Computed values

HLE17 gives Ba2STe (P4/nmm) a computed E_g^dir of 2.191 eV.

r2SCAN+rVV10 predicts that a MgF2(100) (P4_2/mnm)/HfN(100) (Fm-3m) junction (remark: an idealized interface; this method failed its lab check) has an inverse interfacial capacitance density in the static limit of 0.6 m²/F and a relaxed-ion equivalent oxide thickness change ΔEOT of 0.2 angstrom.

r2SCAN+rVV10 with HSE06 band edges predicts that La2SiO5(010) (P2_1/c) covered by NdPt2(111) (Fd-3m) (remark: this method failed a lab check: a barrier's change between two metals on one substrate; 4f levels left out) has an n-type barrier height of 2.25 eV and a p-type barrier height of 4.00 eV.

SCAN gives W2Ru5Ir (Amm2) a computed E_gap of 0.00 eV.

r2SCAN+rVV10 shifted to the HSE06 gap predicts that Pb3SnBr6Cl2 (C2/m) has a RI at 589 nm (vibration direction 45° from a) of 2.27, a refractive index at 589 nm at 41° to the c axis of 2.37 and a refractive index at 589 nm for light polarized along b of 2.38.

r2SCAN+rVV10 gives Sr7Bi3N2 (Cmmm) a resistivity–mean free path product along the worst axis of 80.4 ×10⁻¹⁶ Ω m².

r2SCAN with HSE06's shift predicts that amorphous As40Ge30Se30 (remark: a learned potential made the glass) has a real part of the refractive index at 1550 nm of 3.554.

r2SCAN gives RbCrIO6 (C2) an elastic modulus c46 of -7.6 GPa.

r2SCAN predicts that Ba2PbTeO6 (C2/m) has an energy above the hull (EAH) of 0.0 meV atom⁻¹, a cohesive energy (E_coh) of 4.73 eV atom⁻¹, a density of 7.21 g/cm3 and a formation energy per atom including spin-orbit coupling of -2.067 eV atom⁻¹.

r2SCAN+rVV10 gives Zr3S(110) (P4_2/n) a work function of 3.25 eV.

r2SCAN predicts that Ga5Al2 (C2/c) has a G of 11.5 GPa, a Young's modulus of elasticity of 32.5 GPa, a Poisson coefficient of 0.41, a density of 5.34 g/cm3, a bulk modulus −V(∂P/∂V) of 61.4 GPa and a universal elastic anisotropy (A_U) of 14.

r2SCAN+rVV10 predicts that C7H4FeN3O2S2 (P-1) has a net spin moment of 0.00 μB/atom.